First-principles data

Rh4PtZn2Sn (space group P4/mmm)
functional: r²SCAN
plasma frequency: 2.50 eV
square root of the mean-square Fermi velocity: 2.96 ×10⁵ m/s
product of electrical resistivity ρ and carrier mean free path λ: 26.4 ×10⁻¹⁶ Ω m²
lowest plasma frequency ω_p: 2.49 eV
Drude plasma energy (maximum over directions): 2.54 eV
product of bulk resistivity and mean free path (ρ_0λ) along the optimal axis: 23.2 ×10⁻¹⁶ Ω m²

CaNiZn (space group Imma)
functional: r²SCAN
plasma frequency: 4.50 eV
square root of the mean-square Fermi velocity: 4.77 ×10⁵ m/s
product of electrical resistivity ρ and carrier mean free path λ: 12.5 ×10⁻¹⁶ Ω m²
lowest plasma frequency ω_p: 3.86 eV
Drude plasma energy (maximum over directions): 4.82 eV
product of bulk resistivity and mean free path (ρ_0λ) along the optimal axis: 10.9 ×10⁻¹⁶ Ω m²

Y2CoSi3 (space group Fmmm)
functional: r²SCAN
plasma frequency: 1.98 eV
square root of the mean-square Fermi velocity: 2.77 ×10⁵ m/s
product of electrical resistivity ρ and carrier mean free path λ: 38.1 ×10⁻¹⁶ Ω m²
lowest plasma frequency ω_p: 1.71 eV
Drude plasma energy (maximum over directions): 2.25 eV
product of bulk resistivity and mean free path (ρ_0λ) along the optimal axis: 33.0 ×10⁻¹⁶ Ω m²

SrSnSb (space group P4/nmm)
functional: r2SCAN+rVV10
plasma frequency: 3.77 eV
square root of the mean-square Fermi velocity: 7.69 ×10⁵ m/s
product of electrical resistivity ρ and carrier mean free path λ: 29.2 ×10⁻¹⁶ Ω m²
lowest plasma frequency ω_p: 2.28 eV
Drude plasma energy (maximum over directions): 4.32 eV
product of bulk resistivity and mean free path (ρ_0λ) along the optimal axis: 23.9 ×10⁻¹⁶ Ω m²

SrMg11Rh (space group C2/m)
functional: r²SCAN
plasma frequency: 4.00 eV
square root of the mean-square Fermi velocity: 5.11 ×10⁵ m/s
product of electrical resistivity ρ and carrier mean free path λ: 17.5 ×10⁻¹⁶ Ω m²
lowest plasma frequency ω_p: 3.59 eV
Drude plasma energy (maximum over directions): 4.36 eV
product of bulk resistivity and mean free path (ρ_0λ) along the optimal axis: 15.7 ×10⁻¹⁶ Ω m²

RbNiVS₃ (space group P2₁/m)
functional: r²SCAN
plasma frequency: 1.28 eV
square root of the mean-square Fermi velocity: 1.45 ×10⁵ m/s
product of electrical resistivity ρ and carrier mean free path λ: 51.7 ×10⁻¹⁶ Ω m²
lowest plasma frequency ω_p: 0.38 eV
Drude plasma energy (maximum over directions): 1.89 eV
product of bulk resistivity and mean free path (ρ_0λ) along the optimal axis: 27.7 ×10⁻¹⁶ Ω m²

BaAg₅In₇ (space group Imm2)
functional: r²SCAN
plasma frequency: 4.60 eV
square root of the mean-square Fermi velocity: 8.07 ×10⁵ m/s
product of electrical resistivity ρ and carrier mean free path λ: 19.8 ×10⁻¹⁶ Ω m²
lowest plasma frequency ω_p: 4.47 eV
Drude plasma energy (maximum over directions): 4.67 eV
product of bulk resistivity and mean free path (ρ_0λ) along the optimal axis: 18.9 ×10⁻¹⁶ Ω m²

Li3NdBi2 (space group P-3m1)
functional: r²SCAN
plasma frequency: 0.54 eV
square root of the mean-square Fermi velocity: 3.15 ×10⁵ m/s
product of electrical resistivity ρ and carrier mean free path λ: 574 ×10⁻¹⁶ Ω m²
lowest plasma frequency ω_p: 0.43 eV
Drude plasma energy (maximum over directions): 0.71 eV
product of bulk resistivity and mean free path (ρ_0λ) along the optimal axis: 396 ×10⁻¹⁶ Ω m²

BaTaP (space group P4/nmm)
functional: r2SCAN+rVV10
plasma frequency: 2.51 eV
square root of the mean-square Fermi velocity: 4.86 ×10⁵ m/s
product of electrical resistivity ρ and carrier mean free path λ: 41.6 ×10⁻¹⁶ Ω m²
lowest plasma frequency ω_p: 1.34 eV
Drude plasma energy (maximum over directions): 2.92 eV
product of bulk resistivity and mean free path (ρ_0λ) along the optimal axis: 32.2 ×10⁻¹⁶ Ω m²

Mg₈In₅Sn (space group I4̄)
functional: r²SCAN
plasma frequency: 4.49 eV
square root of the mean-square Fermi velocity: 7.00 ×10⁵ m/s
product of electrical resistivity ρ and carrier mean free path λ: 19.0 ×10⁻¹⁶ Ω m²
lowest plasma frequency ω_p: 4.29 eV
Drude plasma energy (maximum over directions): 4.87 eV
product of bulk resistivity and mean free path (ρ_0λ) along the optimal axis: 17.3 ×10⁻¹⁶ Ω m²

PdCu₁₄Al (space group Amm2)
functional: r²SCAN
plasma frequency: 5.78 eV
square root of the mean-square Fermi velocity: 7.46 ×10⁵ m/s
product of electrical resistivity ρ and carrier mean free path λ: 12.0 ×10⁻¹⁶ Ω m²
lowest plasma frequency ω_p: 5.38 eV
Drude plasma energy (maximum over directions): 6.38 eV
product of bulk resistivity and mean free path (ρ_0λ) along the optimal axis: 10.4 ×10⁻¹⁶ Ω m²

RhPd₂PtSn₂ (space group Pmc2₁)
functional: r²SCAN
plasma frequency: 2.97 eV
square root of the mean-square Fermi velocity: 4.97 ×10⁵ m/s
product of electrical resistivity ρ and carrier mean free path λ: 29.6 ×10⁻¹⁶ Ω m²
lowest plasma frequency ω_p: 2.36 eV
Drude plasma energy (maximum over directions): 3.74 eV
product of bulk resistivity and mean free path (ρ_0λ) along the optimal axis: 19.0 ×10⁻¹⁶ Ω m²

Ca2ScIr7P3 (space group Cm)
functional: r²SCAN
plasma frequency: 2.96 eV
square root of the mean-square Fermi velocity: 3.23 ×10⁵ m/s
product of electrical resistivity ρ and carrier mean free path λ: 19.8 ×10⁻¹⁶ Ω m²
lowest plasma frequency ω_p: 1.87 eV
Drude plasma energy (maximum over directions): 3.52 eV
product of bulk resistivity and mean free path (ρ_0λ) along the optimal axis: 14.5 ×10⁻¹⁶ Ω m²

Ti₈Cu₃Ag (space group P4/mmm)
functional: r²SCAN
plasma frequency: 3.02 eV
square root of the mean-square Fermi velocity: 3.31 ×10⁵ m/s
product of electrical resistivity ρ and carrier mean free path λ: 19.0 ×10⁻¹⁶ Ω m²
lowest plasma frequency ω_p: 2.37 eV
Drude plasma energy (maximum over directions): 3.29 eV
product of bulk resistivity and mean free path (ρ_0λ) along the optimal axis: 15.5 ×10⁻¹⁶ Ω m²

PdCuZnIn (space group F-43m)
functional: r²SCAN
plasma frequency: 8.78 eV
square root of the mean-square Fermi velocity: 13.0 ×10⁵ m/s
product of electrical resistivity ρ and carrier mean free path λ: 8.29 ×10⁻¹⁶ Ω m²

Sc₂ZnAl₂ (space group P4/mbm)
functional: r²SCAN
plasma frequency: 3.00 eV
square root of the mean-square Fermi velocity: 4.04 ×10⁵ m/s
product of electrical resistivity ρ and carrier mean free path λ: 24.3 ×10⁻¹⁶ Ω m²
lowest plasma frequency ω_p: 2.88 eV
Drude plasma energy (maximum over directions): 3.22 eV
product of bulk resistivity and mean free path (ρ_0λ) along the optimal axis: 19.5 ×10⁻¹⁶ Ω m²